| Formula | Space group | Functional | Result |
|---|---|---|---|
| C2N2S2Se | Pnma | r²SCAN+D3(BJ) | volume of the conventional unit cell 537.8 Å³; number of formula units Z 4; volume per atom 19.21 Å³ |
| MoVN2 | #164 | DFT (PBEsol) | volume of the conventional unit cell (Z = 1) 36.42 Å³ |